DFT results

r2SCAN with HSE06 band edges gives crystalline WC on top of a-HfSiO4 (remark: a learned potential made the glass; doubtful) a p-type Schottky barrier of 4.339 eV.
r2SCAN with hybrid band edges gives a-Si0.7Sc0.3O1.85 on top of GaN (remark: a learned potential made the glass) a valence band offset (barrier for holes from the semiconductor into the insulator) of 1.76 eV.
r2SCAN with HSE06 band edges predicts that NbSi3 on top of a-HfO2 (remark: a learned potential made the glass; doubtful) has a p-type Schottky barrier of 4.183 eV.
r2SCAN with HSE06 band edges predicts that 4H-SiC(0001) with a CuS overlayer (remark: this method failed its lab check) has a p-type Schottky barrier of 2.21 eV.